Crystal & Symmetry & Functional & Result \\
\hline
Mg$_{5}$Rh$_{2}$ & R$\bar{3}$m & r²SCAN & V$_{zz}$(Rh) -2.09 ×10²¹ V/m²; η$_{Q}$(Rh) 0.00 \\
LiAgYCl$_{5}$ & C2/c & r²SCAN+rVV10 & V$_{zz}$(Y) 1.94 ×10²¹ V/m²; η$_{Q}$(Y) 0.77 \\
ZnInON & Pca21 & r²SCAN & V$_{zz}$(N) -0.81 ×10²¹ V/m²; η$_{Q}$(N) 0.46; N NQCC (absolute value) 0.400 MHz; position of the highest-frequency peak in the nitrogen NQR spectrum 0.346 MHz \\
MgHfZr$_{2}$N & P4/mmm & r²SCAN & V$_{zz}$(N) -1.00 ×10²¹ V/m²; η$_{Q}$(N) 0.00; N NQCC (absolute value) 0.493 MHz; position of the highest-frequency peak in the nitrogen NQR spectrum 0.370 MHz \\
YZrRhIr & P4mm & r²SCAN & V$_{zz}$(Rh) -1.25 ×10²¹ V/m²; η$_{Q}$(Rh) 0.00 \\